First-principles data

Q: What does r2SCAN meta-GGA give for La₂PtAl in Amm2?
A: The stiffness matrix element C44 is 15.1 GPa, the stiffness matrix element C55 is 2.0 GPa and the stiffness matrix element C66 is 18.0 GPa.

Task: estimate the HSE06 + SOC result for BaAgBiTe₃ in P2₁/m.
Answer: relaxation-time-normalized electrical conductivity of the undoped crystal along its most conductive axis at room temperature 0.00032 ×10¹⁸ per Ω m s, relaxation-time-normalized electrical conductivity of the undoped crystal along its most conductive axis at 600 K 0.13 ×10¹⁸ per Ω m s, relaxation-time-normalized electrical conductivity of the undoped crystal along its most conductive axis at 900 K 1.1 ×10¹⁸ per Ω m s, electrical conductivity divided by relaxation time (undoped, second-best conducting axis, 300 K) 7.9e-05 ×10¹⁸ per Ω m s, electrical conductivity divided by relaxation time (undoped, second-best conducting axis, 600 K) 0.031 ×10¹⁸ per Ω m s and electrical conductivity divided by relaxation time (undoped, second-best conducting axis, 900 K) 0.24 ×10¹⁸ per Ω m s

Q: What does r2SCAN meta-GGA give for Ca₃Ag₂InAl₆ in R-3m?
A: The stiffness matrix element C11 is 116 GPa, the stiffness matrix element C12 is 36.1 GPa, the stiffness matrix element C13 is 40.2 GPa, the stiffness matrix element C33 is 130 GPa, the stiffness matrix element C44 is 41.4 GPa and the stiffness matrix element C14 is -4.6 GPa.

Q: What does GGA-PBEsol give for TiSi₄C₅ in Imm2?
A: The atomic volume is 10.8 Å3/atom.

Task: estimate the r2SCAN meta-GGA result for Sr₂AsCl in R-3m.
Answer: harmonic mean of the directional hole effective masses 0.713 m₀

Task: estimate the r2SCAN meta-GGA result for Zr₃NiPtAuZn₃ in P-6.
Answer: real relative permittivity (n² − k²) at 633 nm 2.5 and imaginary part of the dielectric function at 633 nm 32

Task: estimate the r2SCAN + SOC result for hexagonal rubidium antimonide in P6₃/mmc (remark: The undoped crystal's own electrons and holes change the coefficient by 10 μV/K or more up to 10¹⁹ per cm³ at 600 K and up to 10²⁰ at 900 K, and the second set's often at heavier doping and lower temperature too. Those values, of which some even have their sign reversed, hang on the gap, and on giving electrons and holes the same relaxation time. r2SCAN usually makes a gap too narrow. HSE06 gives these bands a gap of 0.59 eV).
Answer: Sa (undoped, 300 K) -615 μV/K, Sa (undoped, 600 K) -300 μV/K, Sa (undoped, 900 K) -212 μV/K, thermopower S (undoped, c direction, 300 K) -613 μV/K, thermopower S (undoped, c direction, 600 K) -302 μV/K and thermopower S (undoped, c direction, 900 K) -217 μV/K

Task: estimate the r2SCAN meta-GGA result for YMo2SbO9 in C2/c.
Answer: stiffness matrix element C11 130 GPa, stiffness matrix element C12 41.3 GPa, stiffness matrix element C13 29.8 GPa, stiffness matrix element C22 77.9 GPa, stiffness matrix element C23 35.1 GPa and stiffness matrix element C33 71.2 GPa

Task: estimate the rev-vdW-DF2 result for SiCF8 in P-43m.
Answer: E_f -2.54 eV/atom

Q: What does r2SCAN+rVV10 give for the praseodymium aluminate (0001) (R-3c)/AlGaN₂(010) (Pmc2₁) [wurtzite (10-10)] interface?
A: The ideal work of separation is 1.71 J/m^2, the minimum distance across the interface d_min is 1.87 angstrom and the interface dipole potential step ΔV is -1.01 eV.

Q: What does HSE06 hybrid DFT give for SrLaON in Pbcm?
A: The theoretical energy band gap is 2.07 eV.

Q: What does GGA-PBEsol give for monoclinic potassium lutetium tungstate (remark: the highest of several in any direction)?
A: The wavenumber of the LO mode at the zone centre is 924 cm-1.

Q: What does r2SCAN meta-GGA give for ordered MgSe₀.₇₅S₀.₂₅ in R3m?
A: The ε∞ (r2SCAN) is 4.14.

Task: estimate the r2SCAN + SOC result for ordered CdTe₀.₂₅Se₀.₇₅ in P-43m.
Answer: energy separation between the VBM and the split-off band 0.50 eV, magnitude of the valence-band spin splitting 0.00 meV and spin-splitting energy ΔE (CB) 0.00 meV

Task: estimate the r2SCAN meta-GGA result for Gd₃MgAlS₇ in P6₃.
Answer: maximum spin moment within an atomic sphere 6.98 μB, mean spin splitting ⟨ΔEs⟩ of the filled bands (topmost 1 eV) 0.009 eV, mean spin-splitting energy over the first 1 eV of the unoccupied bands 0.005 eV and energy of the lowest competing magnetic order relative to the lowest altermagnetic order 0.1 meV per magnetic atom

Task: estimate the r2SCAN with HSE06 band edges result for a La dopant on a Ca site in inverse perovskite Ca₃SnO.
Answer: (+/0) level relative to the valence band maximum 0.37 eV and (+/0) level's depth below the conduction band minimum 0.00 eV

Task: estimate the r2SCAN meta-GGA result for Zr₃Rh₇Si₄ in C2/m.
Answer: Im ε_inter at ħω = 3 eV 18 and Im ε_inter at ħω = 5 eV 8.7

Task: estimate the PET-OMat-S (machine-learned potential) result for TlCu₂InCl₆ in R-3 (uniaxially strained by -2.25% along [11-20]).
Answer: atomic volume 28.7 Å3/atom

Q: What does r2SCAN+rVV10 give for RbBiIn₂I₆ in R3?
A: The n(Rb 4p) per atom summed over filled states is 6.0, the occupied Rb 4p band center relative to the valence band maximum is -11.59 eV, the n(Bi 6s) per atom summed over filled states is 2.0, the occupied Bi 6s band center relative to the valence band maximum is -11.49 eV, the n(Bi 6p) per atom summed over filled states is 2.3 and the n(In 5s) per atom summed over filled states is 1.9.

Task: estimate the r2SCAN meta-GGA result for the (11-20) surface of Co3PdNi in R3m (5.1 Å film).
Answer: magnetic moment 1.35 Bohr magnetons per atom

Task: estimate the HSE06 hybrid DFT result for Ni(BrO₃)₂ (nickel bromate) in P2₁ (temperature: 300).
Answer: fraction of the scattering of heat-carrying phonons arising from four-phonon (4ph) processes in an HSE06 Boltzmann transport calculation at room temperature 43.0 % and phonon MFP at 50% of cumulative κL at room temperature from the HSE06 Boltzmann transport equation 6.8 nm

Task: estimate the r2SCAN meta-GGA result for BaCrCoP₂ in I-4m2.
Answer: μ_Cr 2.39 μB, μ_Co -1.34 μB and μ_P -0.11 μB

Q: What does r2SCAN meta-GGA give for VFe₄Zn in F-43m?
A: The CIELAB lightness L* is 81, the a* is -1, the CIELAB b* is 2 and the chroma in the CIE L*a*b* colour space is 2.

Q: What does r2SCAN meta-GGA give for LiZrPd in P4/nmm?
A: The number of interstitial electrons per formula unit is 0.09.